Simulation summary

Al2O6Zn3 (space group #160)
functional: MACE-MPA-0 (machine-learned potential)
arithmetic mean of the Voigt and Reuss shear moduli: 55.44 GPa
E_Hill: 149.6 GPa
elastic stiffness coefficient c11: 233.5 GPa
elastic stiffness coefficient c12: 144.8 GPa
elastic stiffness coefficient c13: 105.5 GPa
elastic stiffness coefficient c33: 308.7 GPa

CuAlSTe (space group I212121)
functional: PET-MAD-S 1.6 (machine-learned potential)
arithmetic mean of the Voigt and Reuss shear moduli: 29.80 GPa
E_Hill: 77.51 GPa
Hill-averaged Poisson ratio: 0.300
polycrystalline longitudinal elastic wave velocity vl: 4.761 km/s
polycrystalline shear wave velocity: 2.543 km/s
elastic-constant Debye temperature TD: 299.4 K

O8PbSiSn2 (space group #12)
functional: PET-MAD-S 1.6 (machine-learned potential)
arithmetic mean of the Voigt and Reuss shear moduli: 100.3 GPa
E_Hill: 256.9 GPa
Hill-averaged Poisson ratio: 0.281
polycrystalline longitudinal elastic wave velocity vl: 6.692 km/s
polycrystalline shear wave velocity: 3.693 km/s
elastic-constant Debye temperature TD: 545.9 K

Hf4Pd (space group I4/mmm)
functional: PET-MAD-S 1.6 (machine-learned potential)
arithmetic mean of the Voigt and Reuss shear moduli: 40.86 GPa
E_Hill: 107.2 GPa
elastic stiffness coefficient c11: 160.4 GPa
elastic stiffness coefficient c12: 64.87 GPa
elastic stiffness coefficient c13: 82.41 GPa
elastic stiffness coefficient c33: 97.20 GPa

C16H22Br6F2As2Sn (space group #2)
functional: SevenNet-l3i5+D3(BJ) (machine-learned potential)
arithmetic mean of the Voigt and Reuss shear moduli: 3.63 GPa
E_Hill: 9.54 GPa
Hill-averaged Poisson ratio: 0.314

AlAs2B3P2 (space group #156)
functional: HSE06
arithmetic mean of the Voigt and Reuss shear moduli: 93.14 GPa
E_Hill: 223.7 GPa
elastic stiffness coefficient c11: 247.8 GPa
elastic stiffness coefficient c12: 58.10 GPa
elastic stiffness coefficient c13: 40.22 GPa
elastic stiffness coefficient c33: 358.8 GPa

NaBiS2 (space group R3m)
functional: PET-OMat-S (machine-learned potential)
arithmetic mean of the Voigt and Reuss shear moduli: 14.47 GPa
E_Hill: 38.65 GPa
elastic stiffness coefficient c11: 76.95 GPa
elastic stiffness coefficient c12: 22.95 GPa
elastic stiffness coefficient c13: 19.76 GPa
elastic stiffness coefficient c33: 74.23 GPa

As4HgIn4S (space group #160)
functional: SevenNet-0+D3(BJ) (machine-learned potential)
arithmetic mean of the Voigt and Reuss shear moduli: 16.63 GPa
E_Hill: 44.98 GPa
elastic stiffness coefficient c11: 75.97 GPa
elastic stiffness coefficient c12: 39.89 GPa
elastic stiffness coefficient c13: 37.19 GPa
elastic stiffness coefficient c33: 75.56 GPa

Al5TaTi2 (space group #47)
functional: PET-OMAD-S (machine-learned potential)
arithmetic mean of the Voigt and Reuss shear moduli: 76.59 GPa
E_Hill: 188.8 GPa
Hill-averaged Poisson ratio: 0.232
polycrystalline longitudinal elastic wave velocity vl: 6.355 km/s
polycrystalline shear wave velocity: 3.752 km/s
elastic-constant Debye temperature TD: 494.2 K

thallium hexafluoroantimonate (TlSbF6) (space group #148)
functional: PET-MAD-S 1.6 (machine-learned potential)
arithmetic mean of the Voigt and Reuss shear moduli: 10.58 GPa
E_Hill: 26.87 GPa
elastic stiffness coefficient c11: 40.08 GPa
elastic stiffness coefficient c12: 12.20 GPa
elastic stiffness coefficient c13: 7.99 GPa
elastic stiffness coefficient c33: 38.69 GPa

Fe5Hg (space group Cmmm)
functional: MACE-MPA-0 (machine-learned potential)
arithmetic mean of the Voigt and Reuss shear moduli: 61.03 GPa
E_Hill: 162.6 GPa
Hill-averaged Poisson ratio: 0.332
polycrystalline longitudinal elastic wave velocity vl: 4.945 km/s
polycrystalline shear wave velocity: 2.480 km/s
elastic-constant Debye temperature TD: 348.8 K

AsNaO6Sc2 (space group #146)
functional: GGA-PBEsol
arithmetic mean of the Voigt and Reuss shear moduli: 65.73 GPa
E_Hill: 168.7 GPa
elastic stiffness coefficient c11: 246.8 GPa
elastic stiffness coefficient c12: 115.4 GPa
elastic stiffness coefficient c13: 67.20 GPa